First-principles data

1. CaYBi (space group I4/mmm, No. 139): r²SCAN+rVV10 unscreened Drude plasma energy 2.68 eV, lowest bare plasma energy over all polarisations 1.03 eV, lowest plasmon energy 12.47 eV, solar absorptance of an opaque sample 64 %, daylight transmission at 10 nm thickness 41 %, hyperbolic bandwidth 0.39 eV
2. Sc2Pd9Te (space group P4/mmm, No. 123), Pt at the Pd position (site 4 of 4), 5.56% Pt doping: r2SCAN cell length a 3.981 Å, cell parameter along the c axis 12.14 Å, average distance from the impurity site to the 12 nearest atoms 2.844 Å, volume change per atom 0.154 %